DFT results

Crystal, Symmetry, Case, Method, Remark, Result
monoclinic Ca2ZrSi4O12, No. 11, holes, HSE06 with spin–orbit coupling, -, Seebeck coefficient at 300 K and a carrier concentration of 1e+18 cm⁻³ 692 μV/K; Seebeck coefficient at 300 K and a carrier concentration of 1e+19 cm⁻³ 494 μV/K; Seebeck coefficient at 300 K and a carrier concentration of 1e+20 cm⁻³ 297 μV/K; Seebeck coefficient at 300 K and a carrier concentration of 1e+21 cm⁻³ 111 μV/K
tetragonal Yb4As2O, No. 139, electrons, r2SCAN with spin–orbit coupling, "The undoped crystal's own electrons and holes change the coefficient by 10 μV/K or more up to 10²⁰ per cm³ at 300 K, up to 10²¹ at 600 K and up to 10²¹ at 900 K, and the second set's often at heavier doping and lower temperature too. Those values hang on the overlap, and on giving electrons and holes the same relaxation time. r2SCAN can close a real gap", Seebeck coefficient at 300 K and a carrier concentration of 1e+18 cm⁻³ -104 μV/K; Seebeck coefficient at 300 K and a carrier concentration of 1e+19 cm⁻³ -103 μV/K; Seebeck coefficient at 300 K and a carrier concentration of 1e+20 cm⁻³ -102 μV/K; Seebeck coefficient at 300 K and a carrier concentration of 1e+21 cm⁻³ -71 μV/K
4H-SnS2, -, electrons, r2SCAN with spin–orbit coupling, -, Seebeck coefficient at 300 K and a carrier concentration of 1e+18 cm⁻³ -490 μV/K; Seebeck coefficient at 300 K and a carrier concentration of 1e+19 cm⁻³ -295 μV/K; Seebeck coefficient at 300 K and a carrier concentration of 1e+20 cm⁻³ -122 μV/K; Seebeck coefficient at 300 K and a carrier concentration of 1e+21 cm⁻³ -37 μV/K
triclinic AgH3C5O3S, No. 2, electrons, r2SCAN with spin–orbit coupling, "The electrons are so heavy that they may hop rather than move in bands, which the calculation assumes", Seebeck coefficient at 300 K and a carrier concentration of 1e+18 cm⁻³ -680 μV/K; Seebeck coefficient at 300 K and a carrier concentration of 1e+19 cm⁻³ -481 μV/K; Seebeck coefficient at 300 K and a carrier concentration of 1e+20 cm⁻³ -285 μV/K; Seebeck coefficient at 300 K and a carrier concentration of 1e+21 cm⁻³ -94 μV/K
HfNi3, R-3m, electrons, r2SCAN with spin–orbit coupling, "The undoped crystal's own electrons and holes change the coefficient by 10 μV/K or more up to 10²¹ per cm³ at 300 K, up to 10²¹ at 600 K and up to 10²¹ at 900 K, and the second set's often at heavier doping and lower temperature too. Those values hang on the overlap, and on giving electrons and holes the same relaxation time. HSE06 gives these bands no gap", Seebeck coefficient at 300 K and a carrier concentration of 1e+18 cm⁻³ -18 μV/K; Seebeck coefficient at 300 K and a carrier concentration of 1e+19 cm⁻³ -18 μV/K; Seebeck coefficient at 300 K and a carrier concentration of 1e+20 cm⁻³ -18 μV/K; Seebeck coefficient at 300 K and a carrier concentration of 1e+21 cm⁻³ -16 μV/K
monoclinic Ag2Ti4O9, No. 12, holes, HSE06 with spin–orbit coupling, -, Seebeck coefficient at 300 K and a carrier concentration of 1e+18 cm⁻³ 700 μV/K; Seebeck coefficient at 300 K and a carrier concentration of 1e+19 cm⁻³ 502 μV/K; Seebeck coefficient at 300 K and a carrier concentration of 1e+20 cm⁻³ 303 μV/K; Seebeck coefficient at 300 K and a carrier concentration of 1e+21 cm⁻³ 102 μV/K
Ba2OSe, P4/nmm, holes, HSE06 with spin–orbit coupling, -, Seebeck coefficient at 300 K and a carrier concentration of 1e+18 cm⁻³ 608 μV/K; Seebeck coefficient at 300 K and a carrier concentration of 1e+19 cm⁻³ 410 μV/K; Seebeck coefficient at 300 K and a carrier concentration of 1e+20 cm⁻³ 221 μV/K; Seebeck coefficient at 300 K and a carrier concentration of 1e+21 cm⁻³ 82 μV/K
Cu2SnS3, Cc, electrons, r2SCAN with spin–orbit coupling, "The undoped crystal's own electrons and holes change the coefficient by 10 μV/K or more up to 10¹⁸ per cm³ at 300 K, up to 10¹⁹ at 600 K and up to 10²⁰ at 900 K, and the second set's often at heavier doping and lower temperature too. Those values hang on the gap, and on giving electrons and holes the same relaxation time. r2SCAN usually makes a gap too narrow. HSE06 gives these bands a gap of 0.57 eV", Seebeck coefficient at 300 K and a carrier concentration of 1e+18 cm⁻³ -37 μV/K; Seebeck coefficient at 300 K and a carrier concentration of 1e+19 cm⁻³ -71 μV/K; Seebeck coefficient at 300 K and a carrier concentration of 1e+20 cm⁻³ -45 μV/K
Pd5SnSi, P4/mmm, holes, r2SCAN with spin–orbit coupling, "The undoped crystal's own electrons and holes change the coefficient by 10 μV/K or more up to 10²⁰ per cm³ at 300 K, up to 10²¹ at 600 K and up to 10²¹ at 900 K, and the second set's often at heavier doping and lower temperature too. Those values hang on the overlap, and on giving electrons and holes the same relaxation time", Seebeck coefficient at 300 K and a carrier concentration of 1e+18 cm⁻³ 4 μV/K; Seebeck coefficient at 300 K and a carrier concentration of 1e+19 cm⁻³ 4 μV/K; Seebeck coefficient at 300 K and a carrier concentration of 1e+20 cm⁻³ 4 μV/K; Seebeck coefficient at 300 K and a carrier concentration of 1e+21 cm⁻³ 8 μV/K
orthorhombic Ba4BiInO8, No. 65, electrons, HSE06 with spin–orbit coupling, -, Seebeck coefficient at 300 K and a carrier concentration of 1e+18 cm⁻³ -409 μV/K; Seebeck coefficient at 300 K and a carrier concentration of 1e+19 cm⁻³ -218 μV/K; Seebeck coefficient at 300 K and a carrier concentration of 1e+20 cm⁻³ -72 μV/K; Seebeck coefficient at 300 K and a carrier concentration of 1e+21 cm⁻³ -25 μV/K
trigonal MgZn2N2, No. 164, electrons, r2SCAN with spin–orbit coupling, "The undoped crystal's own electrons and holes change the coefficient by 10 μV/K or more up to 10¹⁸ per cm³ at 900 K, and the second set's often at heavier doping and lower temperature too. Those values hang on the gap, and on giving electrons and holes the same relaxation time. r2SCAN usually makes a gap too narrow. HSE06 gives these bands a gap of 1.45 eV", Seebeck coefficient at 300 K and a carrier concentration of 1e+18 cm⁻³ -216 μV/K; Seebeck coefficient at 300 K and a carrier concentration of 1e+19 cm⁻³ -75 μV/K; Seebeck coefficient at 300 K and a carrier concentration of 1e+20 cm⁻³ -24 μV/K
tetragonal La4YN5, No. 79, electrons, HSE06 with spin–orbit coupling, -, Seebeck coefficient at 300 K and a carrier concentration of 1e+18 cm⁻³ -368 μV/K; Seebeck coefficient at 300 K and a carrier concentration of 1e+19 cm⁻³ -182 μV/K; Seebeck coefficient at 300 K and a carrier concentration of 1e+20 cm⁻³ -53 μV/K